Within PBE0, Cs2LiSbBr6 (Fm-3m) is found to have a volume of the conventional unit cell of 1382 Å³, a number of atoms in the cell of 40 and a volume per atom of 34.55 Å³.
Within r²SCAN+rVV10, TlUH2Br8 (P-1) is found to have a volume of the conventional unit cell of 386.8 Å³ and a number of atoms in the cell of 12.
FeCd2Al3Ga3 (P-62m) was studied in MACE-MPA-0 (machine-learned potential), where its volume of the conventional unit cell (9 atoms) equals 157.6 Å³.
Within r²SCAN+rVV10, Cu2Ga2TaSe5 (P1) is found to have a volume of the conventional unit cell of 1689 Å³ and a number of formula units Z of 8.
Ca2FeNiH6 (Fm-3m) was studied in DFT (r2SCAN), where its volume of the conventional unit cell equals 341.2 Å³ and its number of atoms in the cell equals 40.
Within N12, Ir4P5N3 (P1) is found to have a volume of the conventional unit cell of 151.4 Å³ and a number of formula units Z of 1.
ordered Si0.875Ge0.125 (P-43m) was studied in DFT (r2SCAN), where its volume of the conventional unit cell equals 163.2 Å³ and its number of atoms in the cell equals 8.
Within rigid-ion Morse (force field), SrZrO3 (P4mm) (remark: doubtful) is found to have a volume of the conventional unit cell (5 atoms) of 71.91 Å³.
Within PET-OMat-S+D3(BJ) (machine-learned potential), ordered SnSi1.5Ge0.5C2 (P1) is found to have a volume of the conventional unit cell of 139.8 Å³ and a number of atoms in the cell of 10.
Within DFT (r2SCAN), antiperovskite Ni3InC is found to have a volume of the conventional unit cell of 56.50 Å³ and a number of atoms in the cell of 5.
Within vdW-DF-cx, phenacite-type Zn2GeO4 is found to have a volume of the conventional unit cell (hexagonal axes, 126 atoms) of 1685 Å³ and a volume per atom of 13.37 Å³.
Cr6IrRh (Pm-3) was studied in DFT (r2SCAN), where its volume of the conventional unit cell equals 97.09 Å³ and its number of atoms in the cell equals 8.
Within r²SCAN+D4, As2O3 (Pnn2) is found to have a volume of the conventional unit cell of 137.4 Å³ and a number of atoms in the cell of 10.
Pb4Sn3S6Se (Cm) was studied in PET-OMAD-S (machine-learned potential), where its volume of the conventional unit cell (28 atoms) equals 705.7 Å³.
MoFeIr2 (I4/mmm) was studied in DFT (r2SCAN), where its volume of the conventional unit cell (Z = 2) equals 112.2 Å³ and its volume per atom equals 14.02 Å³.
Within revPBE, type-I clathrate K4Si23 is found to have a volume of the conventional unit cell (54 atoms) of 1126 Å³ and a volume per atom of 20.85 Å³.